DFT results

r2SCAN meta-GGA run on B24 Nb1 Ru15 in P3m1, trigonal, Nb in dilute solid solution finished: dissolution energy of the dopant = -0.44 eV, dopant solution energy at the solubility limit = 1.55 eV, change in supercell volume induced by a single dopant atom = 4.4 Å^3, solute-vacancy binding energy = 0.00 eV